Computed values

According to r2SCAN, TbOs2 (P63/mmc) (remark: 4f levels left out) has an energy above hull of 0.0 meV/atom, a states at Fermi level of 0.99 per eV per atom, an unenhanced Sommerfeld coefficient of 6.99 mJ/(mol K²), a density of 16.68 g/cm³ and a formation energy with spin-orbit coupling of -0.385 eV/atom. At the r2SCAN level, Au3 Pt2 (R-3m) shows an energy above hull of 25 meV/atom, a cohesive energy of 4.30 eV/atom, a states at Fermi level of 0.67 per eV per atom, an unenhanced Sommerfeld coefficient of 7.85 mJ/(mol K²), a density of 19.68 g/cm³ and a formation energy with spin-orbit coupling of 0.017 eV/atom. According to PBEsol+DMFT, Al2 Co2 Ni1 Ru1 (P3m1) has an electronic heat capacity coefficient γ of 32.100 mJ/(mol K²). At the r2SCAN level, Ba8 Sr2 Zn1 (Immm) shows an energy above hull of 36 meV/atom, a cohesive energy of 1.96 eV/atom, a states at Fermi level of 0.80 per eV per atom, an unenhanced Sommerfeld coefficient of 20.7 mJ/(mol K²) and a density of 3.42 g/cm³. At the r2SCAN level, In1 Nb1 Ni6 (P4/mmm) shows an energy above hull of 0.0 meV/atom, a cohesive energy of 4.79 eV/atom, a states at Fermi level of 0.14 per eV per atom, an unenhanced Sommerfeld coefficient of 2.72 mJ/(mol K²) and a density of 9.46 g/cm³. At the PBEsol+DMFT level, a slab model of the (101) surface of Co2 Mo1 Ti3 (~9 Å slab cut parallel to {310} of the cubic parent structure, with Ru occupying the outermost Co sites) shows an electronic heat capacity coefficient γ of 23.160 mJ/(mol K²). At the r2SCAN level, NiAs-type AuSn shows an isochoric heat capacity (50 K) of 30.4 J/(mol K), an isochoric heat capacity (100 K) of 43.0 J/(mol K), an isochoric heat capacity (200 K) of 48.0 J/(mol K), an isochoric heat capacity (298 K) of 49.0 J/(mol K), an isochoric heat capacity (600 K) of 49.6 J/(mol K) and an isochoric heat capacity (1000 K) of 49.8 J/(mol K). Experiment gives AuSn (P63/mmc) a heat capacity of 49.41 J/(mol K) (298 K). At the r2SCAN level, Zr2GaC (R3m) shows an energy above hull of 71 meV/atom, a cohesive energy of 6.26 eV/atom, a states at Fermi level of 0.28 per eV per atom, an unenhanced Sommerfeld coefficient of 2.68 mJ/(mol K²) and a density of 6.44 g/cm³. At the r2SCAN level, Cu1 O10 U3 (P-1) shows an isochoric heat capacity (50 K) of 57 J/(mol K), an isochoric heat capacity (100 K) of 140 J/(mol K), an isochoric heat capacity (200 K) of 235 J/(mol K), an isochoric heat capacity (298 K) of 280 J/(mol K), an isochoric heat capacity (600 K) of 326 J/(mol K) and an isochoric heat capacity (1000 K) of 340 J/(mol K). According to PBEsol, PtAlSn (F-43m) has a mean linear thermal expansion coefficient at 300 K of 10.08 10⁻⁶/K, a mean Grüneisen parameter at 300 K of 1.855, a heat capacity at constant pressure at 300 K of 72.63 J/(mol K) and an entropy at 298.15 K of 105.30 J/(mol K). According to r2SCAN+rVV10, Co2 Nb1 Te3 (P2_1/m) has an energy above hull of 62 meV/atom, a cohesive energy of 4.33 eV/atom, a states at Fermi level of 0.27 per eV per atom, an unenhanced Sommerfeld coefficient of 3.84 mJ/(mol K²), a density of 7.14 g/cm³ and a formation energy with spin-orbit coupling of -0.280 eV/atom. At the r2SCAN, quasi-harmonic to first order, at constant pressure, with the electrons' part, if any level, Co4 Lu1 Y1 (Immm) shows a heat capacity at constant pressure at 300 K by r2SCAN of 143.4 J/(mol K). According to r2SCAN+rVV10, amorphous arsenic-tellurium-selenium (5 at.% As, 9 at.% Te and 86 at.% Se) (remark: a learned potential made the glass) has a vibrational entropy at 300 K of 5.47 k_B per atom and a zero-point energy of 23.4 meV/atom. According to r2SCAN, half-Heusler HfCoSb has a vibrational entropy (50 K) of 7.2 J/(mol K), a vibrational entropy (100 K) of 29.1 J/(mol K), a vibrational entropy (200 K) of 68.4 J/(mol K), a vibrational entropy (298 K) of 95.7 J/(mol K), a vibrational entropy (600 K) of 146.1 J/(mol K) and a vibrational entropy (1000 K) of 183.9 J/(mol K). According to r2SCAN+rVV10, amorphous gallium-germanium-tellurium-selenium (11 at.% Ga, 31 at.% Ge, 10 at.% Te and 48 at.% Se) (remark: a learned potential made the glass) has a vibrational entropy at 300 K of 4.85 k_B per atom and a zero-point energy of 26.4 meV/atom. At the r2SCAN level, Ag1 Te2 Zr6 (P-62m) shows an energy above hull of 38 meV/atom, a cohesive energy of 5.11 eV/atom, a states at Fermi level of 0.52 per eV per atom, an unenhanced Sommerfeld coefficient of 11.16 mJ/(mol K²), a density of 7.54 g/cm³ and a formation energy with spin-orbit coupling of -0.490 eV/atom. According to r2SCAN+rVV10, O8 S2 Sb1 (P-3m1) has an energy above hull of 101 meV/atom, a cohesive energy of 4.12 eV/atom, a states at Fermi level of 0.18 per eV per atom, an unenhanced Sommerfeld coefficient of 4.6 mJ/(mol K²), a density of 3.60 g/cm³ and a formation energy with spin-orbit coupling of -1.226 eV/atom. According to PET-MAD, harmonic, on a structure that the potential relaxed and DFT didn't, Zn3O2Se (P21) has a ratio of the lowest phonon gap's upper edge to its lower (1 if there is no gap) by a learned potential of 1.22, a zero-point energy by a learned potential of 48.5 meV per atom and a vibrational entropy at 298 K by a learned potential of 161.4 J/(mol K). According to r2SCAN, C1 S4 Sc5 (I4/m) has an energy above hull of 23 meV/atom, a cohesive energy of 5.86 eV/atom, a states at Fermi level of 0.44 per eV per atom, an unenhanced Sommerfeld coefficient of 10.3 mJ/(mol K²) and a density of 3.60 g/cm³. At the PBEsol+DMFT level, TiTaCo3Ag (R3m) (on the lattice of TiTaCo3Cu) shows an electronic heat capacity coefficient γ of 20.160 mJ/(mol K²). According to PBEsol+DMFT, Ge1 Pd2 V1 (I4/mmm) (remark: not the ground state) has an electronic heat capacity coefficient γ of 36.656 mJ/(mol K²). According to r2SCAN, C1 N2 O2 Yb2 (P-3m1) has a vibrational entropy (50 K) of 9.8 J/(mol K), a vibrational entropy (100 K) of 37.1 J/(mol K), a vibrational entropy (200 K) of 93.8 J/(mol K), a vibrational entropy (298 K) of 140.0 J/(mol K), a vibrational entropy (600 K) of 239.4 J/(mol K) and a vibrational entropy (1000 K) of 320.6 J/(mol K). At the r2SCAN+DMFT at 600 K with a fixed double counting level, Be2 Co3 V1 (P-3m1) (double counting: fixed, bands: r2scan, kelvin: 600) shows a magnetic ions' share of the states at the poorer edge of the gap by DMFT, taken as 0 if there is no gap or a wide band sets it of 0.00 % and an electronic heat capacity coefficient by DMFT of 3.0 mJ/(mol K²). According to r2SCAN+rVV10, Au1 La5 Te4 (I4/m) has an energy above hull of 8 meV/atom, a cohesive energy of 5.14 eV/atom, a states at Fermi level of 0.41 per eV per atom, an unenhanced Sommerfeld coefficient of 9.7 mJ/(mol K²), a density of 7.04 g/cm³ and a formation energy with spin-orbit coupling of -1.642 eV/atom. According to r2SCAN, Al4 Mg1 Y1 (Immm) has an energy above hull of 37 meV/atom, a cohesive energy of 3.65 eV/atom, a states at Fermi level of 0.35 per eV per atom, an unenhanced Sommerfeld coefficient of 4.92 mJ/(mol K²) and a density of 3.08 g/cm³. Experimentally, Al4 Mg1 Y1 (MgZn2 type, P63/mmc) has a density of 3.48 g/cm³ (X-ray density, X-ray diffraction). At the r2SCAN, harmonic level, SrHfO3 (Pnma) shows a ratio of the lowest phonon gap's upper edge to its lower (1 if there is no gap) by r2SCAN of 1.12, a zero-point energy by r2SCAN of 55.5 meV per atom, a vibrational entropy at 298 K by r2SCAN of 119.5 J/(mol K) and a harmonic heat capacity per volume at 298 K by r2SCAN of 2.485 MJ/(m³·K). When it is measured, the standard entropy is 113 J/(mol K) (298 K). According to r2SCAN, Pd1 Rh1 Sr3 (P2_1/c) has an energy above hull of 45 meV/atom, a cohesive energy of 3.32 eV/atom, a states at Fermi level of 0.46 per eV per atom, an unenhanced Sommerfeld coefficient of 5.45 mJ/(mol K²) and a density of 5.01 g/cm³. According to r2SCAN, La2 Mn1 S6 Ti1 (P2_1/c) has an isochoric heat capacity (50 K) of 64 J/(mol K), an isochoric heat capacity (100 K) of 144 J/(mol K), an isochoric heat capacity (200 K) of 211 J/(mol K), an isochoric heat capacity (298 K) of 231 J/(mol K), an isochoric heat capacity (600 K) of 245 J/(mol K) and an isochoric heat capacity (1000 K) of 248 J/(mol K). According to r2SCAN, Pd1 Rh1 Sn1 Zn1 (F-43m) has an energy above hull of 85 meV/atom, a cohesive energy of 4.03 eV/atom, a states at Fermi level of 0.51 per eV per atom, an unenhanced Sommerfeld coefficient of 4.80 mJ/(mol K²), a density of 10.58 g/cm³ and a formation energy with spin-orbit coupling of -0.456 eV/atom. At the r2SCAN+rVV10 level, Au1 La1 S1 Se2 Sr1 (Cmcm) shows an isochoric heat capacity (50 K) of 68.4 J/(mol K), an isochoric heat capacity (100 K) of 113.4 J/(mol K), an isochoric heat capacity (200 K) of 138.6 J/(mol K), an isochoric heat capacity (298 K) of 144.6 J/(mol K), an isochoric heat capacity (600 K) of 148.2 J/(mol K) and an isochoric heat capacity (1000 K) of 149.4 J/(mol K). According to r2SCAN+U, Ruddlesden-Popper Ca2MnO4 (I4_1/acd) has a vibrational entropy (50 K) of 5.6 J/(mol K), a vibrational entropy (100 K) of 27.3 J/(mol K), a vibrational entropy (200 K) of 83.3 J/(mol K), a vibrational entropy (298 K) of 132.3 J/(mol K), a vibrational entropy (600 K) of 238.0 J/(mol K) and a vibrational entropy (1000 K) of 323.4 J/(mol K). At the r2SCAN level, Cr1 Eu1 H5 (Pnma) shows an energy above hull of 0.0 meV/atom, a cohesive energy of 2.87 eV/atom, a states at Fermi level of 0.10 per eV per atom, an unenhanced Sommerfeld coefficient of 1.68 mJ/(mol K²) and a density of 5.34 g/cm³.